Calculated properties

At the r2SCAN + SOC level, CB electrons in Cu4TiSe4 (I-42m) (remark: The undoped crystal's own electrons and holes change the coefficient by 10 μV/K or more up to 10¹⁸ per cm³ at 900 K, and the second set's often at heavier doping and lower temperature too. Those values hang on the gap, and on giving electrons and holes the same relaxation time. r2SCAN usually makes a gap too narrow. HSE06 gives these bands a gap of 2.05 eV) shows a thermopower at 900 K for a doping level of 1e+18 cm⁻³ of -740 uV/K, a thermopower at 900 K for a doping level of 1e+19 cm⁻³ of -588 uV/K, a thermopower at 900 K for a doping level of 1e+20 cm⁻³ of -392 uV/K and a thermopower at 900 K for a doping level of 1e+21 cm⁻³ of -207 uV/K.
At the r2SCAN+U level, AgNi3(HPO4)2(PO4) (C2/c) shows a hull distance of 0.0 meV per atom and a ρ of 4.49 g cm⁻³.
According to r2SCAN+rVV10, SiTe (Cmc2_1) has a single-axis rms displacement u_rms (Si, 0 K) of 0.052 Å and a single-axis rms displacement u_rms (Te, 0 K) of 0.043 Å.
According to r2SCAN+U, Mg3Mn3O4(BO3)2 (P1) has a 3d orbital population per Mn atom (occupied states) of 5.0, a normalized first moment of the occupied Mn 3d projected density of states about the VBM of -3.78 eV, a 2p orbital population per B atom (occupied states) of 1.0, a normalized first moment of the occupied B 2p projected density of states about the VBM of -6.24 eV, a 2p orbital population per O atom (occupied states) of 5.2 and a normalized first moment of the occupied O 2p projected density of states about the VBM of -4.40 eV.
According to r2SCAN, Mg6RhSb2 (P-62m) has a Bader volume averaged over Mg sites of 7.4 Å3, a Bader volume averaged over Rh sites of 50.8 Å3 and a Bader volume averaged over Sb sites of 49.9 Å3.
At the r2SCAN+rVV10 level, CaSn2S5 (Pmmn) shows a monolayer thickness between outermost atomic centers of 6.52 Å, a center-to-center distance between adjacent layers in the bulk of 8.69 Å and a shortest interlayer contact of 3.54 Å.
At the PBEsol level, MgZn5S6 (C222) (cell parameters taken from MgCd5S6) shows a mean distance to the closest neighbouring atom of 2.500 Å and a ⟨dNN⟩ (Zn site, 4-fold coordination) of 2.495 Å.
At the r2SCAN+rVV10 level, Rb6H5Cl (C2/m) shows an averaged Rb self-IFC of 27 N/m, an averaged H self-IFC of 19 N/m and an averaged Cl self-IFC of 41 N/m.